Formula; Space group; Functional; Remark; Result
Fe3Ge2; P-6m2, No. 187; DFT (r2SCAN); -; net moment 7.02 μB per formula unit
ScCo2Pt; R-3m; DFT (r2SCAN); the magnetic order is undecided; net moment per formula unit 0.00 μB
Ag4Cd3Sn; Pmma, No. 51; DFT (r2SCAN); -; magnetic moment 0.00 μB/formula unit
Mn2IrCoGe2; P-6m2, No. 187; DFT-PBE; another spin order may be lower; net moment 5.85 μB per formula unit
double perovskite strontium aluminum tantalate; -; DFT (r2SCAN); -; net magnetic moment 0.00 μB per formula unit
CrIrF6; R-3, No. 148; r2SCAN+U; -; net magnetic moment 3.00 μB/formula unit
Li2Ni2TiO5; C2/m, No. 12; r2SCAN+U; -; total magnetic moment per formula unit 0.00 μB
BaSr2Ru3O9; P4/mmm; DFT-PBEsol; another spin order may be lower; total magnetic moment 5.45 μB per formula unit
BiAlS3; Pnma; DFT (r2SCAN); -; magnetic moment 0.00 μB per formula unit
VWO5; Pm, No. 6; SCAN; another spin order may be lower; magnetic moment per formula unit 0.88 μB
Ag2VF6; P21/c, No. 14; r2SCAN+U; -; net magnetic moment 1.00 μB/formula unit
MoNbAl6; C2/m, No. 12; LAK; another spin order may be lower; total magnetic moment 0.66 μB per formula unit
HfSi23O48; C2/m, No. 12; r2SCAN0; -; net magnetic moment 0.00 μB/formula unit
CsNiF4; I41/a, No. 88; r2SCAN+U; -; total spin moment 3.0 μB per formula unit
FrNpS2; P63/mmc, No. 194; r2SCAN+rVV10; -; total magnetic moment 0.00 μB per formula unit
cubic strontium ferromolybdate; -; DFT (r2SCAN); -; magnetic moment per formula unit 4.0 μB